formula & symmetry & method & result \\
\hline
BaSrHfNbO6 & F-43m, #216 & MACE-MPA-0 (machine-learned potential) & unit-cell volume (Z = 4) 572.0 Å³ \\
NaCuMnO4 & Imma, #74 & r2SCAN+U & unit-cell volume 303.8 Å³; number of atoms in the cell 28; volume per atom 10.85 Å³ \\